BiSb5Se9 (Cm)
functional: HSE06+D3
mean distance from Bi to its 6 nearest neighbours: 2.938 Å
mean distance from Sb to its 6 nearest neighbours: 2.879 Å